Computed values

Calculations on Ru₂Ni₆Si₃Ge (Pm) with PBEsol yield a unit cell volume (12 atoms) of 138.9 Å³.
With PBEsol, we obtain for PbZn₃Se₂Te₂ (Pmm2) a unit cell volume of 229.3 Å³, a number of formula units Z of 1 and a volume per atom of 28.66 Å³.